Task: estimate the vdW-DF-cx result for FeB-type TiB.
Answer: unit cell volume (8 atoms) 83.92 Å³

Task: estimate the EAM (force field) result for AgNi5 (Cmmm).
Answer: unit cell volume (12 atoms) 145.8 Å³

Q: What does r2SCAN give for Hf3ZrC2S2 (P3m1)?
A: The unit cell volume is 120.2 Å³ and the number of formula units Z is 1.

Q: What does r2SCAN give for NaPaKr2Cl6 (#225)?
A: The unit cell volume (40 atoms) is 1288 Å³.

Q: What does optB88-vdW give for rock-salt GeSe (Fm-3m)?
A: The volume of the conventional unit cell is 189.4 Å³ and the number of atoms in the cell is 8.

Task: estimate the LDA result for Ba2AgAuBi2 (P-6m2).
Answer: cell volume (6 atoms) 184.2 Å³ and volume per atom 30.70 Å³

Q: What does SevenNet-l3i5 (machine-learned potential) give for IrRhZnGa (#216)?
A: The unit cell volume (Z = 4) is 224.4 Å³ and the volume per atom is 14.03 Å³.

Task: estimate the HSE06 result for MgZnZrTiN4 (#10).
Answer: unit cell volume (8 atoms) 84.22 Å³ and volume per atom 10.53 Å³

Task: estimate the r2SCAN result for Ti2Be2Ga (P4/mbm).
Answer: conventional cell volume 128.9 Å³ and number of atoms in the cell 10

Task: estimate the r2SCAN result for CrPd4Cu3 (P4/mmm).
Answer: volume of the unit cell (Z = 1) 108.6 Å³

Q: What does HSE06 give for HgAt (Fm-3m)?
A: The unit cell volume is 288.6 Å³, the number of formula units Z is 4 and the volume per atom is 36.07 Å³.

Task: estimate the r2SCAN result for LiAc2Pt4Si3 (P-4m2).
Answer: unit cell volume (10 atoms) 191.4 Å³

Task: estimate the r2SCAN result for Cs3NaTe4 (#71).
Answer: unit cell volume 798.4 Å³ and number of atoms in the cell 16

Q: What does MACE-MPA-0 (machine-learned potential) give for ZrTiSi2 (#65)?
A: The conventional cell volume is 131.0 Å³, the number of atoms in the cell is 8 and the volume per atom is 16.38 Å³.

Task: estimate the r2SCAN+rVV10 result for TlCuPu2Se4 (#63).
Answer: conventional cell volume (Z = 4) 846.7 Å³ and volume per atom 26.46 Å³

Q: What does PBEsol give for CuAu-ordered GaAlN2 (#115)?
A: The unit cell volume is 43.73 Å³ and the number of formula units Z is 1.

Task: estimate the PET-MAD-S 1.6 (machine-learned potential) result for HgS (R3m).
Answer: unit cell volume (hexagonal axes) 471.1 Å³, number of formula units Z 9 and volume per atom 26.17 Å³

Task: estimate the r2SCAN result for La2Pt3AgAl4 (#115).
Answer: unit cell volume (10 atoms) 199.0 Å³

Task: estimate the r2SCAN+U+rVV10 result for (NH4)2Mn(H2P2O7)2·2H2O (P-1).
Answer: unit cell volume 364.3 Å³ and number of atoms in the cell 39

Q: What does rigid-ion Morse (force field) give for TiSiO4 (#51)?
A: The unit cell volume is 239.8 Å³, the number of atoms in the cell is 12 and the volume per atom is 19.98 Å³.

Task: estimate the PBEsol result for MgLu2O4 (#64).
Answer: unit cell volume 329.2 Å³, number of atoms in the cell 28 and volume per atom 11.76 Å³

Task: estimate the PBEsol result for rhombohedral NaNbO3 (#161).
Answer: unit cell volume (hexagonal axes, Z = 6) 357.5 Å³

Task: estimate the PBEsol result for Mo4N2H (#160).
Answer: volume of the conventional unit cell (hexagonal axes, 21 atoms) 215.5 Å³

Q: What does rev-vdW-DF2 give for Hf2SeTe3 (#164)?
A: The unit cell volume (12 atoms) is 350.8 Å³.